Simulation summary

Task: estimate the PBEsol result for tetragonal V2CrRh9 (space group P4/mmm) (constrained to the V2CrCo9 lattice).
Answer: single-crystal elastic constant C13 644.9 GPa, single-crystal elastic constant C33 1124 GPa, single-crystal elastic constant C44 478.6 GPa, maximum atom-resolved spin moment 0.630 Bohr magnetons, Hill-averaged Poisson ratio 0.304 and isotropic aggregate VP 9.430 km s⁻¹

Task: estimate the PBEsol result for tetragonal Cd4ZnSe5 (space group I-4m2).
Answer: single-crystal elastic constant C13 47.69 GPa, single-crystal elastic constant C33 69.07 GPa, single-crystal elastic constant C44 24.28 GPa, Hill-averaged Poisson ratio 0.356, isotropic aggregate VP 3.707 km s⁻¹ and polycrystalline shear wave velocity 1.751 km s⁻¹

Task: estimate the PBEsol result for LaLuCu2O2Te2 (space group P4mm).
Answer: single-crystal elastic constant C13 56.70 GPa, single-crystal elastic constant C33 96.51 GPa, single-crystal elastic constant C44 12.24 GPa, Hill-averaged Poisson ratio 0.357 and isotropic aggregate VP 3.753 km s⁻¹

Q: What does PBEsol give for rhombohedral YZrP2 (space group R-3m)?
A: The single-crystal elastic constant C13 is 85.50 GPa, the single-crystal elastic constant C33 is 185.3 GPa, the single-crystal elastic constant C44 is 102.5 GPa, the Hill-averaged Poisson ratio is 0.242, the isotropic aggregate VP is 6.512 km s⁻¹ and the polycrystalline shear wave velocity is 3.798 km s⁻¹.

Task: estimate the r2SCAN result for Ag2CdSiSe4 (space group I-42m).
Answer: single-crystal elastic constant C13 47.77 GPa, single-crystal elastic constant C33 68.98 GPa, single-crystal elastic constant C44 17.19 GPa, Hill-averaged Poisson ratio 0.379, isotropic aggregate VP 3.699 km s⁻¹ and polycrystalline shear wave velocity 1.633 km s⁻¹

Q: What does LDA give for trigonal GeBi2Sb2Te7 (space group P-3m1)?
A: The single-crystal elastic constant C13 is 30.26 GPa, the single-crystal elastic constant C33 is 58.97 GPa, the single-crystal elastic constant C44 is 40.64 GPa and the Hill-averaged Poisson ratio is 0.228.

Task: estimate the PBEsol result for rhombohedral Cs3Rb2LiSb2 (space group R-3m).
Answer: single-crystal elastic constant C13 2.51 GPa, single-crystal elastic constant C33 28.95 GPa, single-crystal elastic constant C44 3.22 GPa, Hill-averaged Poisson ratio 0.292, isotropic aggregate VP 2.221 km s⁻¹ and polycrystalline shear wave velocity 1.204 km s⁻¹

Q: What does r2SCAN give for tetragonal Sc2AsSe (space group P4/mmm)?
A: The single-crystal elastic constant C13 is 29.57 GPa, the single-crystal elastic constant C33 is 216.9 GPa, the single-crystal elastic constant C44 is 46.55 GPa, the Hill-averaged Poisson ratio is 0.229, the isotropic aggregate VP is 5.892 km s⁻¹ and the polycrystalline shear wave velocity is 3.494 km s⁻¹.

Q: What does PBEsol give for tetragonal Sr4GeSe5 (space group I4)?
A: The single-crystal elastic constant C13 is 13.22 GPa, the single-crystal elastic constant C33 is 99.35 GPa, the single-crystal elastic constant C44 is 17.02 GPa, the Hill-averaged Poisson ratio is 0.250, the isotropic aggregate VP is 4.087 km s⁻¹ and the polycrystalline shear wave velocity is 2.360 km s⁻¹.